Computed values

Within r2SCAN+rVV10, AsP3 (Cm) is found to have an in-plane electron effective mass of 0.19 m_0, a m_e* (DOS) of 0.32 m_0, a conduction band effective density of states N_c at 300 K of 4.6e+18 cm^-3, an energy offset of the second conduction band from the first of 0.78 eV, an effective mass (holes) of 0.21 m_0 and an in-plane effective mass of holes of 0.16 m_0.

Within r2SCAN+U+rVV10, MnGaICl4 (C2/m) is found to have an in-plane electron effective mass of 0.51 m_0, a m_e* (DOS) of 0.59 m_0, a conduction band effective density of states N_c at 300 K of 1.1e+19 cm^-3, a separation between the lowest conduction band and the next one of the same spin of 0.20 eV, an effective mass (holes) of 5.2 m_0 and an in-plane effective mass of holes of 13 m_0.

Within r2SCAN+rVV10, C6H6MnN4S2 (P21/c) is found to have an in-plane electron effective mass of 18 m_0, a m_e* (DOS) of 10 m_0, a conduction band effective density of states N_c at 300 K of 8e+20 cm^-3, a separation between the lowest conduction band and the next one of the same spin of 0.00 eV, an effective mass (holes) of 43 m_0 and an in-plane effective mass of holes of 30 m_0.

P2Te4O13 (P21/c) was studied in r2SCAN+rVV10, where its in-plane electron effective mass equals 7.7 m_0, its m_e* (DOS) equals 5.7 m_0, its conduction band effective density of states N_c at 300 K equals 3.4e+20 cm^-3, its energy offset of the second conduction band from the first equals 0.00 eV, its effective mass (holes) equals 2.7 m_0 and its in-plane effective mass of holes equals 2.1 m_0.

ScPaTe4 (P2/m) was studied in r2SCAN+rVV10, where its in-plane electron effective mass equals 5.6 m_0, its m_e* (DOS) equals 7.6 m_0, its conduction band effective density of states N_c at 300 K equals 5.3e+20 cm^-3, its energy offset of the second conduction band from the first equals 0.03 eV, its effective mass (holes) equals 1.6 m_0 and its in-plane effective mass of holes equals 1.8 m_0.

ZnN2H4Te (P21) was studied in r2SCAN+rVV10, where its in-plane electron effective mass equals 0.36 m_0, its m_e* (DOS) equals 0.82 m_0, its conduction band effective density of states N_c at 300 K equals 1.9e+19 cm^-3, its energy offset of the second conduction band from the first equals 0.25 eV, its effective mass (holes) equals 0.46 m_0 and its in-plane effective mass of holes equals 0.30 m_0.

cerium tetrabromide (C2/m) was studied in r2SCAN+rVV10, where its in-plane electron effective mass equals 43 m_0, its m_e* (DOS) equals 40 m_0, its conduction band effective density of states N_c at 300 K equals 6.3e+21 cm^-3, its energy offset of the second conduction band from the first equals 0.00 eV, its effective mass (holes) equals 3.5 m_0 and its in-plane effective mass of holes equals 3.0 m_0.

C6H8BaN6O8 (P-1) was studied in r2SCAN+rVV10, where its in-plane electron effective mass equals 4.6 m_0, its m_e* (DOS) equals 7.9 m_0, its conduction band effective density of states N_c at 300 K equals 5.6e+20 cm^-3, its energy offset of the second conduction band from the first equals 0.04 eV, its effective mass (holes) equals 26 m_0 and its in-plane effective mass of holes equals 25 m_0.

Within r2SCAN+rVV10, C20H12Ag2O4 (C2/c) is found to have an in-plane electron effective mass of 11 m_0, a m_e* (DOS) of 13 m_0, a conduction band effective density of states N_c at 300 K of 1.2e+21 cm^-3, an energy offset of the second conduction band from the first of 0.00 eV, an effective mass (holes) of 2.5 m_0 and an in-plane effective mass of holes of 1.7 m_0.

Within r2SCAN+rVV10, CrUSe4 (P2/m) is found to have an in-plane electron effective mass of 3.2 m_0, a m_e* (DOS) of 5.9 m_0, a conduction band effective density of states N_c at 300 K of 3.6e+20 cm^-3, a separation between the lowest conduction band and the next one of the same spin of 0.00 eV, an effective mass (holes) of 3.2 m_0 and an in-plane effective mass of holes of 2.9 m_0.

Within r2SCAN+rVV10, zirconium trichloride (C2/m) is found to have an in-plane electron effective mass of 2.2 m_0, a m_e* (DOS) of 8.5 m_0, a conduction band effective density of states N_c at 300 K of 6.2e+20 cm^-3, an energy offset of the second conduction band from the first of 0.34 eV, an effective mass (holes) of 3.4 m_0 and an in-plane effective mass of holes of 2.4 m_0.

Ca(BC4N4)2·3H2O (P-1) was studied in r2SCAN+rVV10, where its in-plane electron effective mass equals 11 m_0, its m_e* (DOS) equals 9.9 m_0, its conduction band effective density of states N_c at 300 K equals 7.9e+20 cm^-3, its energy offset of the second conduction band from the first equals 0.01 eV, its in-plane effective mass of holes equals 41 m_0 and its m*_DOS,h equals 17 m_0.

silver antimony sulfide (Pnma) was studied in DFT (r2SCAN), where its in-plane electron effective mass equals 0.31 m_0, its m_e* (DOS) equals 1.1 m_0, its conduction band effective density of states N_c at 300 K equals 2.9e+19 cm^-3, its energy offset of the second conduction band from the first equals 0.00 eV, its effective mass (holes) equals 1.9 m_0 and its in-plane effective mass of holes equals 2.7 m_0.

copper(II) iodate (P21/m) was studied in r2SCAN+rVV10, where its in-plane electron effective mass equals 5.8 m_0, its m_e* (DOS) equals 3.4 m_0, its conduction band effective density of states N_c at 300 K equals 1.6e+20 cm^-3, its separation between the lowest conduction band and the next one of the same spin equals 0.01 eV, its energy distance to the bottom of the conduction band of opposite spin equals 1.59 eV and its effective mass (holes) equals 7.1 m_0.

Hg2TeBr3 (P21/c) was studied in r2SCAN+rVV10, where its in-plane electron effective mass equals 0.75 m_0, its m_e* (DOS) equals 1.9 m_0, its conduction band effective density of states N_c at 300 K equals 6.4e+19 cm^-3, its energy offset of the second conduction band from the first equals 0.00 eV, its effective mass (holes) equals 2.1 m_0 and its in-plane effective mass of holes equals 2.8 m_0.

AgAlP2S6 (C2) was studied in r2SCAN+rVV10, where its in-plane electron effective mass equals 0.36 m_0, its m_e* (DOS) equals 0.46 m_0, its conduction band effective density of states N_c at 300 K equals 7.8e+18 cm^-3, its energy offset of the second conduction band from the first equals 1.04 eV, its effective mass (holes) equals 0.94 m_0 and its in-plane effective mass of holes equals 0.77 m_0.